compound & symmetry & method & result \\
\hline
Ru5TaSc4 & P4/mmm, No. 123 & r2SCAN meta-GGA & states at Fermi level with spin-orbit coupling 0.50 per eV per atom; cohesive energy with spin-orbit coupling 6.03 eV/atom \\
Sn2GaNb5 & I4/mcm, No. 140 & r2SCAN meta-GGA & states at Fermi level with spin-orbit coupling 0.54 per eV per atom \\
Ca2PtGeSi2 & Fmmm & r2SCAN meta-GGA & states at Fermi level with spin-orbit coupling 0.33 per eV per atom \\
TaZrGe2Sb2 & P4mm, No. 99 & r2SCAN meta-GGA & states at Fermi level with spin-orbit coupling 0.24 per eV per atom \\
AgIr4Sc5 & P4/mmm, No. 123 & r2SCAN meta-GGA & states at Fermi level with spin-orbit coupling 0.23 per eV per atom \\
Nb3Ta4Ti & Pmmm, No. 47 & r2SCAN meta-GGA & states at Fermi level with spin-orbit coupling 1.36 per eV per atom; cohesive energy with spin-orbit coupling 6.70 eV/atom \\
Ga3PbCs2F12 & R-3m, No. 166 & r2SCAN meta-GGA & states at Fermi level with spin-orbit coupling 0.38 per eV per atom \\
Th2Cr2C3 & C2/m & r2SCAN meta-GGA & states at Fermi level with spin-orbit coupling 0.43 per eV per atom \\
In3Au2AgY3 & P-62m, No. 189 & r2SCAN meta-GGA & states at Fermi level with spin-orbit coupling 0.33 per eV per atom \\
AuPdMg4La2 & Amm2, No. 38 & r2SCAN meta-GGA & states at Fermi level with spin-orbit coupling 0.51 per eV per atom \\
Ca5Pt3 & I4/mcm & r2SCAN meta-GGA & states at Fermi level with spin-orbit coupling 0.29 per eV per atom; cohesive energy with spin-orbit coupling 4.04 eV/atom \\
Zn2Au6Cu & P42/mnm, No. 136 & r2SCAN meta-GGA & states at Fermi level with spin-orbit coupling 0.27 per eV per atom \\
PtNb2Ti3 & Cmmm, No. 65 & r2SCAN meta-GGA & states at Fermi level with spin-orbit coupling 1.06 per eV per atom; cohesive energy with spin-orbit coupling 5.67 eV/atom \\
Pt3Y4Si & Pmm2, No. 25 & r2SCAN meta-GGA & states at Fermi level with spin-orbit coupling 0.60 per eV per atom; cohesive energy with spin-orbit coupling 5.75 eV/atom \\
ordered Hg0.5Cd0.5Te & R3m, No. 160 & r2SCAN+rVV10 & states at Fermi level with spin-orbit coupling 0.008 per eV per atom \\
RbBeCrTe3 & Cmcm & r2SCAN+rVV10 & states at Fermi level with spin-orbit coupling 0.14 per eV per atom \\